Calculated properties

CaCuO$_2$ [Cmmm, orthorhombic] was studied in PET-MAD-S 1.6 (machine-learned potential), where its volume of the unit cell (Z = 4) equals 192.6 Å³.
VBeAl$_2$ [I4/mmm, tetragonal] was studied in DFT (r2SCAN), where its volume of the unit cell (Z = 2) equals 105.8 Å³.
zinc telluride was studied in PET-OMat-S (machine-learned potential), where its volume of the unit cell equals 236.3 Å³ and its number of atoms in the cell equals 8.
Within PET-MAD-S 1.6 (machine-learned potential), Ga$_5$AlN$_4$As$_2$ [P3m1, trigonal] is found to have a volume of the unit cell (12 atoms) of 174.4 Å³.